C$_5$H$_4$CdN$_2$O$_5$ (P2$_1$/c); r2SCAN+rVV10; exfoliation energy: 33.6 meV/Å²; exfoliation energy: 53 meV/atom; exfoliation energy without relaxing the layer: 75.5 meV/Å²; layer ionisation energy: 6.67 eV; layer electron affinity: 3.03 eV
CH$_6$MnN$_{10}$ (P2$_1$/c); r2SCAN+rVV10; hole mass (at 5° from c): 2.2 m_e; hole mass (at 5° from the normal to the bc plane): 16 m_e; hole mass (along b): 29 m_e
ordered Mg$_{0.25}$Cd$_{0.75}$S$_{0.5}$Se$_{0.5}$ (R3m), -2% biaxial strain in the (0001) plane; HSE06; calculated band gap: 0.80 eV
MgNiFe₄O₈ (C2/m, no. 12); r2SCAN+U; mean electron mass: 2.50 electron masses
ordered Mg$_{0.75}$Zn$_{0.25}$Se (P$\bar{4}$3m); r2SCAN; mean electron mass: 0.20 electron masses
SrCa$_2$In$_2$As$_4$ (C2/m); PBEsol; bulk modulus: 37 GPa
Mg$_2$HgTe$_3$ (Cc), lithium on the mercury site (LiHg); DD-RSH-CAM (remark: further charges may be stable); transition level above valence band (+1/-1): 0.23 eV; transition level below conduction band (+1/-1): 2.33 eV
Y$_2$Mn$_3$CoSn$_4$ (P$\bar{4}$m2); r2SCAN; density: 6.710 g/cm³; mean distance to the nearest neighbour: 2.793 Å; lattice constant a: 4.254 Å; lattice constant c: 11.98 Å; mean distance from the Sn site to its 5 nearest neighbours: 2.689 Å
Mg$_3$AuZn$_8$ (R3m); r2SCAN (remark: metallic, and in good metals electrons carry most of the heat); bulk over shear modulus: 2.10; longitudinal sound speed: 4.45 km/s; transverse sound speed: 2.40 km/s; mean sound speed: 2.68 km/s; Debye temperature: 319 K; minimum lattice thermal conductivity: 0.82 W/(m K)
Au$_2$AgGa (P4/mmm); r2SCAN; states at the Fermi level: 0.26 per eV per atom
CoGa$_4$ (Im$\bar{3}$m), (310)-oriented surface, top layer half a plane of CoGa$_2$, then 2 Ga; r2SCAN; tensile surface stress averaged over directions: 0.0 N/m
tetragonal ZnSiAs$_2$(101) on top of tetragonal CuGaSe$_2$(101), coincidence cell 2; r2SCAN+rVV10 (remark: this method missed its lab check); valence offset (film less substrate): 0.22 eV; conduction offset (film less substrate): 0.98 eV
Fe$_2$CoSi (Pmmm); r2SCAN; unscreened plasma energy of free electrons: 4.60 eV; least unscreened plasma energy over polarisations: 4.47 eV; lowest plasmon: 19.73 eV; sunlight absorbed by an opaque piece: 42 %; daylight through a 10 nm film: 24 %; width of hyperbolic range: 0.00 eV
Ni$_2$Zr(CN$_2$)N$_2$ (C2/m); r2SCAN+rVV10; volume: 11.3 Å³ per atom
VW3Mo4 (Pmmm); r2SCAN; shear modulus: 132 GPa; Young's modulus: 342 GPa; Poisson ratio: 0.30; density: 13.3 g/cm³; hydrostatic bulk modulus: 281 GPa; universal anisotropy index: 0.17
Sr$_2$P (R$\bar{3}$m); r2SCAN+rVV10; states at the Fermi level per eV per atom of its element (Sr 4d): 0.28; states at the Fermi level per eV per atom of its element (P 3p): 0.075